First-principles data

1. ordered K₀.₂₅Na₀.₇₅Cl [Cmmm, No. 65]: r²SCAN+rVV10 unit-cell volume (16 atoms) 381.1 Å³
2. 2H-tungsten diselenide [P6₃/mmc, No. 194]: r²SCAN+rVV10 unit-cell volume (Z = 2) 124.6 Å³, volume per atom 20.77 Å³
3. Bi₄GeHg₂ [P2₁/m, No. 11]: r²SCAN+rVV10 volume of the unit cell 1760 Å³, number of atoms in the cell 56
4. Au2In [Cmc21]: PET-OMat-S (machine-learned potential) (remark: doubtful: it relaxed to a cell whose proportions differ from the given one's by over 8%) volume of the unit cell 250.0 Å³, number of atoms in the cell 12
5. L12-ordered CrPt₃: CHGNet 0.3.0 (machine-learned potential) volume of the conventional unit cell 60.27 Å³, number of atoms in the cell 4
6. CrGaO₆Sb [P4₂nm, No. 102]: r²SCAN+U cell volume 185.6 Å³, number of atoms in the cell 18
7. Hf-Al compound Hf₃Al [Pm3̄n, No. 223]: GGA-PBEsol unit cell volume (8 atoms) 159.5 Å³
8. AuCuI₂ (gold copper iodide) [R3m, No. 160]: PET-OMat-S (machine-learned potential) volume of the unit cell (hexagonal axes) 374.5 Å³, number of atoms in the cell 12
9. Li2BiInS4 [C2/c]: r²SCAN volume of the unit cell (Z = 8) 1309 Å³
10. ZrSi3O8 [P3m1]: MACE-MPA-0+D3(BJ) (machine-learned potential) volume of the conventional unit cell (Z = 1) 241.4 Å³, volume per atom 20.11 Å³
11. CaMnSb₂ (calcium manganese antimonide) [P4/nmm, No. 129]: r²SCAN unit cell volume 209.0 Å³, number of atoms in the cell 8
12. MoCu2Au2 [P-3m1]: OFR2 unit cell volume 74.28 Å³, number of atoms in the cell 5, volume per atom 14.86 Å³
13. Li-Y-Cu-In compound LiYCuIn [F4̄3m, No. 216]: r²SCAN volume of the unit cell 294.4 Å³, number of atoms in the cell 16
14. Mg₂S₃SeZn₂ [Pmm2, No. 25]: HSE unit cell volume 176.6 Å³, number of formula units Z 1
15. LaLiCdAs₂ (lanthanum lithium cadmium arsenide) [P3m1, No. 156]: HSE unit cell volume 119.8 Å³, number of atoms in the cell 5
16. CaCe(AsO4)2 [I-4m2]: r²SCAN+rVV10 volume of the unit cell (Z = 2) 321.4 Å³
17. Ti-Ta-Al compound Ti₃TaAl₄ [C2, No. 5]: GGA-PBEsol unit cell volume (Z = 2) 256.6 Å³
18. Bi4P4Te3S3 [P2/m]: SevenNet-l3i5 (machine-learned potential) (remark: doubtful: it relaxed to a cell whose proportions differ from the given one's by over 8%) unit cell volume 392.3 Å³, number of formula units Z 1
19. Ca-La-Au compound CaLa₄Au₅ [P4/mmm, No. 123]: r²SCAN conventional cell volume 263.1 Å³, number of atoms in the cell 10, volume per atom 26.31 Å³
20. La-Rh-Au compound La₂Rh₂Au [P4/mbm, No. 127]: r²SCAN cell volume V 222.8 Å³, number of atoms in the cell 10
21. GeSi₅ [P2/c, No. 13]: BEEF-vdW unit cell volume 250.6 Å³, number of formula units Z 2
22. W4Mo2C3 [Cm]: GGA-PBEsol unit-cell volume (18 atoms) 221.3 Å³, volume per atom 12.29 Å³
23. Pb₄SSeTe₂ [C2/m, No. 12]: DFT-LDA cell volume V 468.8 Å³, number of formula units Z 2, volume per atom 29.30 Å³
24. Au-Ag-Pd-Sn compound AuAgPdSn [Ama2, No. 40]: GGA-PBEsol cell volume V (Z = 4) 276.6 Å³
25. MgCd₂O₃ (magnesium cadmium oxide) [Immm, No. 71]: GGA-PBEsol volume of the conventional unit cell 142.9 Å³, number of formula units Z 2, volume per atom 11.91 Å³
26. Co-Ti compound Co₅Ti₆ [Immm, No. 71]: r²SCAN unit cell volume (22 atoms) 299.3 Å³, volume per atom 13.60 Å³
27. C₄H₅N₃O₂ [P1, No. 1]: rVV10 conventional cell volume 129.7 Å³, number of atoms in the cell 14
28. dicobalt boride (Co₂B) [I4/mcm, No. 140]: GGA-PBEsol cell volume (Z = 4) 100.3 Å³
29. Ni2AuAgSn4 [C2/m]: GGA-PBEsol unit cell volume (Z = 2) 308.1 Å³, volume per atom 19.26 Å³
30. Au7Ag2 [P-31m]: GGA-PBEsol volume of the unit cell 152.1 Å³, number of atoms in the cell 9
31. Zr-V-Fe compound Zr₂V₁₂Fe₅ [R3̄m, No. 166]: GGA-PBE volume of the conventional unit cell (hexagonal axes) 803.1 Å³, number of atoms in the cell 57
32. cubic barium fluoride [Fm3̄m, No. 225]: PET-MAD-S 1.6 (machine-learned potential) cell volume 237.3 Å³, number of formula units Z 4